Task: estimate the Boltzmann equation in r²SCAN, with Ga's mass set to 27 result for GaAlSb2 (P-4m2) (temperature: 300, mass of: Ga, mass: 27.0).
Answer: mean lattice thermal conductivity at 300 K by the Boltzmann equation in r2SCAN, with one element's mass changed 48.79 W/(m K), lattice thermal conductivity in its best direction at 300 K by the Boltzmann equation in r2SCAN, with one element's mass changed 49.71 W/(m K), lattice thermal conductivity in its worst direction at 300 K by the Boltzmann equation in r2SCAN, with one element's mass changed 46.95 W/(m K), ratio of the best direction's lattice thermal conductivity to the worst's at 300 K by the Boltzmann equation in r2SCAN, with one element's mass changed 1.06, mean lattice thermal conductivity with one isotope of each element at 300 K by the Boltzmann equation in r2SCAN, with one element's mass changed 50.87 W/(m K) and mean width of the phonons, as a share of their frequency, at 300 K by the Boltzmann equation in r2SCAN, with one element's mass changed 0.21 %

Task: estimate the Boltzmann equation in r²SCAN, with Ag's mass set to 63.5 result for AgZn2GaSe4 (I-42m) (temperature: 300, mass of: Ag, mass: 63.5).
Answer: mean lattice thermal conductivity at 300 K by the Boltzmann equation in r2SCAN, with one element's mass changed 3.94 W/(m K), lattice thermal conductivity in its best direction at 300 K by the Boltzmann equation in r2SCAN, with one element's mass changed 3.99 W/(m K), lattice thermal conductivity in its worst direction at 300 K by the Boltzmann equation in r2SCAN, with one element's mass changed 3.84 W/(m K), ratio of the best direction's lattice thermal conductivity to the worst's at 300 K by the Boltzmann equation in r2SCAN, with one element's mass changed 1.04, mean lattice thermal conductivity with one isotope of each element at 300 K by the Boltzmann equation in r2SCAN, with one element's mass changed 3.98 W/(m K) and mean width of the phonons, as a share of their frequency, at 300 K by the Boltzmann equation in r2SCAN, with one element's mass changed 1.90 %

Task: estimate the Boltzmann equation in r²SCAN, with Si's mass set to 9 result for V2CrMnSi (R3m) (temperature: 300, mass of: Si, mass: 9.0) (remark: without scattering by spins).
Answer: mean lattice thermal conductivity at 300 K by the Boltzmann equation in r2SCAN, with one element's mass changed 129.81 W/(m K), lattice thermal conductivity in its best direction at 300 K by the Boltzmann equation in r2SCAN, with one element's mass changed 137.52 W/(m K), lattice thermal conductivity in its worst direction at 300 K by the Boltzmann equation in r2SCAN, with one element's mass changed 114.37 W/(m K), ratio of the best direction's lattice thermal conductivity to the worst's at 300 K by the Boltzmann equation in r2SCAN, with one element's mass changed 1.20, mean lattice thermal conductivity with one isotope of each element at 300 K by the Boltzmann equation in r2SCAN, with one element's mass changed 136.56 W/(m K) and lattice thermal conductivity along a at 300 K by the Boltzmann equation in r2SCAN, with one element's mass changed 137.52 W/(m K)

Q: What does Boltzmann equation in r²SCAN, with Al's mass set to 119 give for Al₄CO₄ (Cmc2₁) (temperature: 300, mass of: Al, mass: 119.0)?
A: The mean lattice thermal conductivity at 300 K by the Boltzmann equation in r2SCAN, with one element's mass changed is 32.95 W/(m K), the lattice thermal conductivity in its best direction at 300 K by the Boltzmann equation in r2SCAN, with one element's mass changed is 41.43 W/(m K), the lattice thermal conductivity in its worst direction at 300 K by the Boltzmann equation in r2SCAN, with one element's mass changed is 25.64 W/(m K), the ratio of the best direction's lattice thermal conductivity to the worst's at 300 K by the Boltzmann equation in r2SCAN, with one element's mass changed is 1.62, the mean lattice thermal conductivity with one isotope of each element at 300 K by the Boltzmann equation in r2SCAN, with one element's mass changed is 32.97 W/(m K) and the mean width of the phonons, as a share of their frequency, at 300 K by the Boltzmann equation in r2SCAN, with one element's mass changed is 0.45 %.

Task: estimate the Boltzmann equation in r²SCAN, with Ca's mass set to 178.5 result for CaHfNi₂Sb₂ (I4̄2d) (temperature: 300, mass of: Ca, mass: 178.5).
Answer: mean lattice thermal conductivity at 300 K by the Boltzmann equation in r2SCAN, with one element's mass changed 5.31 W/(m K), lattice thermal conductivity in its best direction at 300 K by the Boltzmann equation in r2SCAN, with one element's mass changed 5.56 W/(m K), lattice thermal conductivity in its worst direction at 300 K by the Boltzmann equation in r2SCAN, with one element's mass changed 4.80 W/(m K), ratio of the best direction's lattice thermal conductivity to the worst's at 300 K by the Boltzmann equation in r2SCAN, with one element's mass changed 1.16, mean lattice thermal conductivity with one isotope of each element at 300 K by the Boltzmann equation in r2SCAN, with one element's mass changed 5.38 W/(m K) and mean width of the phonons, as a share of their frequency, at 300 K by the Boltzmann equation in r2SCAN, with one element's mass changed 0.84 %